Simulation summary

rhombohedral FePd (R-3m)
functional: MEAM (force field)
conventional cell volume (hexagonal axes, Z = 3): 82.11 Å³

Ir2CuPd (F222)
functional: mBEEF
conventional cell volume (16 atoms): 212.0 Å³

orthorhombic RbCu2I3 (Cmcm)
functional: DFT (r2SCAN)
conventional cell volume (Z = 4): 833.0 Å³

rhombohedral RbBiO2 (R-3m)
functional: DFT (r2SCAN)
conventional cell volume (hexagonal axes, 12 atoms): 224.3 Å³

cubic TiIrBi (F-43m)
functional: DFT (PBEsol)
conventional cell volume: 242.4 Å³
number of atoms in the cell: 12

trigonal Hg2ZnSeTe2 (P3m1)
functional: vdW-DF
conventional cell volume: 206.7 Å³
number of formula units Z: 1
volume per atom: 34.46 Å³

Ba2CuZn4Ge3 (P-4m2)
functional: DFT (r2SCAN)
conventional cell volume (Z = 1): 211.0 Å³

trigonal Pt2Si3 (P-3m1)
functional: AM05
conventional cell volume (5 atoms): 78.24 Å³
volume per atom: 15.65 Å³